Within r2SCAN meta-GGA, the Sn 3d core level of Ru3Sn7 (Im-3m) (reference: white tin, in space group 141) is found to have a binding energy from the Fermi level of 484.69 eV, a binding energy shift of -0.21 eV, an initial state part of the shift of -0.40 eV and a screening part of the shift of 0.19 eV.
Within r2SCAN meta-GGA, Y 3d core electrons in cubic YTi2Al20 intermetallic (Fd-3m, cubic) (reference: yttrium, in space group 194) is found to have a binding energy from the Fermi level of 156.29 eV, a binding energy shift of 0.49 eV, an initial state part of the shift of 0.25 eV and a screening part of the shift of 0.24 eV.
The Ta 4f7/2 core level of Ta3SiN4 (Pm-3m) was studied in HSE06 hybrid DFT, where its binding energy from the Fermi level equals 23.89 eV.